With r²SCAN+U, we obtain for BaSrMn2O6 in P63/mmc a molar heat capacity at constant volume at 50 K of 33 J/(mol K), a molar heat capacity at constant volume at 100 K of 83 J/(mol K), a molar heat capacity at constant volume at 200 K of 156 J/(mol K), a molar heat capacity at constant volume at 298 K of 194 J/(mol K), a molar heat capacity at constant volume at 600 K of 233 J/(mol K) and a molar heat capacity at constant volume at 1000 K of 243 J/(mol K).

Calculations on RbCuMnTe2 in I-4m2 with r²SCAN+rVV10 yield a molar heat capacity at constant volume at 50 K of 67.5 J/(mol K), a molar heat capacity at constant volume at 100 K of 101.5 J/(mol K), a molar heat capacity at constant volume at 200 K of 117.5 J/(mol K), a molar heat capacity at constant volume at 298 K of 121.5 J/(mol K), a molar heat capacity at constant volume at 600 K of 124.0 J/(mol K) and a molar heat capacity at constant volume at 1000 K of 124.5 J/(mol K).

With DFT-r2SCAN, we obtain for B2S4Sr in R-3 a molar heat capacity at constant volume at 50 K of 44.1 J/(mol K), a molar heat capacity at constant volume at 100 K of 77.7 J/(mol K), a molar heat capacity at constant volume at 200 K of 114.1 J/(mol K), a molar heat capacity at constant volume at 298 K of 133.7 J/(mol K), a molar heat capacity at constant volume at 600 K of 159.6 J/(mol K) and a molar heat capacity at constant volume at 1000 K of 168.7 J/(mol K).

With DFT-r2SCAN, we obtain for MgSnF6 in R-3 a molar heat capacity at constant volume at 50 K of 29.6 J/(mol K), a molar heat capacity at constant volume at 100 K of 77.6 J/(mol K), a molar heat capacity at constant volume at 200 K of 135.2 J/(mol K), a molar heat capacity at constant volume at 298 K of 162.4 J/(mol K), a molar heat capacity at constant volume at 600 K of 188.8 J/(mol K) and a molar heat capacity at constant volume at 1000 K of 195.2 J/(mol K).

With DFT-r2SCAN, we obtain for Gd3O6Sc in R-3 a molar heat capacity at constant volume at 50 K of 32 J/(mol K), a molar heat capacity at constant volume at 100 K of 87 J/(mol K), a molar heat capacity at constant volume at 200 K of 166 J/(mol K), a molar heat capacity at constant volume at 298 K of 203 J/(mol K), a molar heat capacity at constant volume at 600 K of 236 J/(mol K) and a molar heat capacity at constant volume at 1000 K of 244 J/(mol K).

With r²SCAN+U, we obtain for Ba4Mn3O12Ti in R-3m a molar heat capacity at constant volume at 50 K of 66 J/(mol K), a molar heat capacity at constant volume at 100 K of 166 J/(mol K), a molar heat capacity at constant volume at 200 K of 316 J/(mol K), a molar heat capacity at constant volume at 298 K of 394 J/(mol K), a molar heat capacity at constant volume at 600 K of 468 J/(mol K) and a molar heat capacity at constant volume at 1000 K of 486 J/(mol K).

With r²SCAN+U, we obtain for CoO8Sr4Ta in Cmmm a molar heat capacity at constant volume at 50 K of 49 J/(mol K), a molar heat capacity at constant volume at 100 K of 133 J/(mol K), a molar heat capacity at constant volume at 200 K of 234 J/(mol K), a molar heat capacity at constant volume at 298 K of 281 J/(mol K), a molar heat capacity at constant volume at 600 K of 328 J/(mol K) and a molar heat capacity at constant volume at 1000 K of 342 J/(mol K).

With DFT-r2SCAN, we obtain for shandite Co3In2S2 a molar heat capacity at constant volume at 50 K of 43.4 J/(mol K), a molar heat capacity at constant volume at 100 K of 94.5 J/(mol K), a molar heat capacity at constant volume at 200 K of 142.1 J/(mol K), a molar heat capacity at constant volume at 298 K of 158.2 J/(mol K), a molar heat capacity at constant volume at 600 K of 170.1 J/(mol K) and a molar heat capacity at constant volume at 1000 K of 172.9 J/(mol K).

With DFT-r2SCAN, we obtain for skutterudite As3Co in Im-3 a molar heat capacity at constant volume at 50 K of 14.8 J/(mol K), a molar heat capacity at constant volume at 100 K of 48.8 J/(mol K), a molar heat capacity at constant volume at 200 K of 80.8 J/(mol K), a molar heat capacity at constant volume at 298 K of 90.4 J/(mol K), a molar heat capacity at constant volume at 600 K of 97.2 J/(mol K) and a molar heat capacity at constant volume at 1000 K of 98.8 J/(mol K).

Calculations on As4In2SnZn in I-42m with r²SCAN+rVV10 yield a molar heat capacity at constant volume at 50 K of 69.6 J/(mol K), a molar heat capacity at constant volume at 100 K of 132.8 J/(mol K), a molar heat capacity at constant volume at 200 K of 177.6 J/(mol K), a molar heat capacity at constant volume at 298 K of 188.8 J/(mol K), a molar heat capacity at constant volume at 600 K of 196.8 J/(mol K) and a molar heat capacity at constant volume at 1000 K of 198.4 J/(mol K).

With DFT-r2SCAN, we obtain for CdCu2S2Se2Sn in C2 a molar heat capacity at constant volume at 50 K of 72.8 J/(mol K), a molar heat capacity at constant volume at 100 K of 131.2 J/(mol K), a molar heat capacity at constant volume at 200 K of 175.2 J/(mol K), a molar heat capacity at constant volume at 298 K of 187.2 J/(mol K), a molar heat capacity at constant volume at 600 K of 196.8 J/(mol K) and a molar heat capacity at constant volume at 1000 K of 198.4 J/(mol K).

With r²SCAN+U, we obtain for MgMnO4Si in Pnma a molar heat capacity at constant volume at 50 K of 11.2 J/(mol K), a molar heat capacity at constant volume at 100 K of 42.7 J/(mol K), a molar heat capacity at constant volume at 200 K of 93.1 J/(mol K), a molar heat capacity at constant volume at 298 K of 121.8 J/(mol K), a molar heat capacity at constant volume at 600 K of 156.1 J/(mol K) and a molar heat capacity at constant volume at 1000 K of 167.3 J/(mol K).